Task: estimate the r²SCAN+rVV10 shifted to the HSE06 gap result for triclinic AgIBr [P-1, #2].
Answer: refractive index at 589 nm in a direction 47° from the a axis 2.15, refractive index n at 43° from [010] (λ = 589 nm) 2.33 and refractive index at 589 nm at 26° to the c axis 3.93

Task: estimate the r2SCAN result for monoclinic MgInSn [P2/m, #10].
Answer: In 5s projected DOS at the Fermi level (states/eV per In atom) 0.098, In 5p projected DOS at the Fermi level (states/eV per In atom) 0.42, Sn 5s projected DOS at the Fermi level (states/eV per Sn atom) 0.088 and Sn 5p projected DOS at the Fermi level (states/eV per Sn atom) 0.51

Task: estimate the TM result for the hexagonal MnFe₃(0001) surface [P6₃/mmc, #194] (3.9 Å film) (remark: doubtful: it includes the strain energy of another functional's geometry).
Answer: surface energy σ 2.3 J/m²

Q: What does r2SCAN give for YRe4Si2 [P42/mnm]?
A: The D_calc is 13.2 g/cm3.

Task: estimate the HSE06 result for monoclinic CrV₃P₄ [Pm, #6] (+2% biaxial strain in the (001) plane).
Answer: near-Fermi-level density of states (DOS, window half-width ≈ 0.2 eV) 0.430 states/eV per atom, strain energy E_s 8.112 meV atom⁻¹ and average in-plane stress (σ_xx + σ_yy)/2 (tensile > 0) 4.307 GPa

Q: What does WC give for hexagonal ordered Ba₀.₅Sr₀.₅Mg₂Ag₃ [P6/mmm, #191]?
A: The formation energy per atom is -0.2 eV atom⁻¹.

Q: What does r²SCAN+rVV10 give for Cr3RhN [Pm-3m]?
A: The net magnetic moment μ is 0.0 Bohr magnetons per atom.

Task: estimate the r²SCAN shifted to the HSE06 gap result for orthorhombic KTl₂AgF₈ [Pmmm, #47].
Answer: calculated E_onset − E_g 0.41 eV, direct absorption onset at α = 10 μm⁻¹ 4.75 eV, direct optical absorption coefficient α at λ = 589 nm 0.86 per μm and photovoltaic efficiency limit of a 0.5 μm film from direct optical transitions 17.0 %

Q: What does PBEsol give for hexagonal ordered Ti₂Ga₀.₅Al₀.₅N [P-6m2, #187] (remark: without LO-TO splitting)?
A: The ω_max(Γ) is 617 cm^-1.

Task: estimate the r²SCAN+rVV10 with HSE06 band edges result for tetragonal ZnSiAs₂(110) covered by orthorhombic CaBr₂(010).
Answer: valence band offset of CaBr₂ with respect to ZnSiAs₂ -2.63 eV and conduction band offset of CaBr₂ with respect to ZnSiAs₂ 1.56 eV

Task: estimate the r²SCAN+U and HSE06 result for MgNiFe4O8 [C2/m].
Answer: electronic contribution to the dielectric constant 5.02, ionic dielectric constant 8.25, optical refractive index 2.24, birefringence δ 0.050, reflectance in the transparent region below the gap 0.146 and electronic contribution to the polarizability 20.0 Å³ per formula unit

Task: estimate the r²SCAN+rVV10 result for C16H18Au2Cl2S2 [P21/c].
Answer: E_hull 117 meV atom⁻¹, E_coh per atom 4.63 eV atom⁻¹, D_calc 2.73 g/cm3 and E_form (SOC) -0.081 eV atom⁻¹

Task: estimate the r2SCAN result for tetragonal MoPd₆Cu [P4/mmm, #123].
Answer: elastic constant C11 261 GPa, elastic constant C12 171 GPa, elastic constant C13 164 GPa, elastic constant C33 250 GPa, elastic constant C44 107 GPa and elastic constant C66 101 GPa

Q: What does PBEsol give for monoclinic ordered La₃As₁.₅P₀.₅ [Cm, #8] (+0.5% uniaxial strain along [100])?
A: The lowest zone-center optical phonon frequency (negative if imaginary) is 61.84 cm^-1.

Q: What does r2SCAN give for hexagonal NaSm₃SiS₇ [P6₃, #173]?
A: The Pugh's ductility index (B/G) is 1.88, the speed of longitudinal sound waves is 5.08 km/s, the speed of sound (transverse waves) is 2.84 km/s, the Debye-averaged speed of sound is 3.16 km/s, the Debye characteristic temperature is 339 K and the minimum lattice thermal conductivity κ_min is 0.78 W m⁻¹ K⁻¹.

Q: What does r2SCAN give for the orthorhombic YRh₄Si₂(0 0 1) surface [Pnma, #62] (Rh-terminated, with Si beneath)?
A: The work function is 4.3 eV.